Calculated properties

Within PET-MAD-S 1.6 (machine-learned potential), wurtzite magnesium selenide (P6_3mc) is found to have a cell volume of 105.5 Å³ and a number of formula units Z of 2.